r2SCAN meta-GGA gives Sr₂Ca₃Pt₂ (space group C2/m) an elastic constant (C44) of 23.4 GPa, an elastic constant (C55) of 14.0 GPa, an elastic constant (C66) of 22.4 GPa, an elastic constant (C15) of -1.3 GPa, an elastic constant (C25) of -1.4 GPa and an elastic constant (C35) of 8.8 GPa.
r²SCAN+rVV10 gives Y₂CuNi (space group P4/mmm) a volume of 19.7 Å³ per atom.
r²SCAN+rVV10 gives Bi6MoO12 (space group R-3) a formation energy of -1.53 eV per atom.
r²SCAN+rVV10 with HSE06 band edges gives cubic LaAlO₃(110) contacted by ScNi₂(110) (remark: this method failed a lab check: a barrier's change between two metals on one substrate) an electron barrier of 0.86 eV and a hole barrier of 4.01 eV.
r²SCAN+rVV10 gives BiMnRhSe₄ (space group P2₁/c) a volume of 22.0 Å³ per atom.
r2SCAN meta-GGA gives Ti₄Ta₂Ge₃C₃ (space group C2/c) a plasma frequency of 4.68 eV, a rms Fermi velocity of 5.45 ×10⁵ m/s, a resistivity times mean free path of 13.1 ×10⁻¹⁶ Ω m², a lowest plasma frequency of 3.69 eV, a highest plasma frequency of 5.11 eV and a resistivity times mean free path along best axis of 11.5 ×10⁻¹⁶ Ω m².
r²SCAN+rVV10 gives BiScSe₂ (space group R3̄m) a states at the Fermi level per eV per atom of its element (Bi 6s) of 0.018, a states at the Fermi level per eV per atom of its element (Bi 6p) of 0.50, a states at the Fermi level per eV per atom of its element (Sc 3d) of 0.029 and a states at the Fermi level per eV per atom of its element (Se 4p) of 0.020.
r2SCAN meta-GGA predicts that TaCu₅ (space group P6̄2m) (+2% axial strain in the [0001] direction) has a density of states within about 0.2 eV of the Fermi level of 0.372 states/eV per atom, an energy relative to the unstrained cell of 3.470 meV/atom and a uniaxial stress, positive in tension of 4.763 GPa.
HSE06 hybrid DFT predicts that KLiY2Se4 (space group Cmcm) has a calculated band gap of 2.31 eV.
r2SCAN meta-GGA gives La₃Co₄Zn₂ (space group C2/m) a resistivity times mean free path along worst axis of 64.0 ×10⁻¹⁶ Ω m².
r2SCAN meta-GGA predicts that In₂HfO₅ (space group Cmcm) has a lowest optical phonon at the zone centre (negative if imaginary) of 77.54 cm⁻¹, a mean lattice thermal conductivity at 300 K of 7.484 W/(m K) and a mean lattice thermal conductivity at 300 K with a single isotope of each element of 7.493 W/(m K).
r2SCAN meta-GGA predicts that CsKNi(CN)₄ (space group C2/c) (remark: without LO-TO splitting) has a highest zone-center phonon of 2194 cm⁻¹.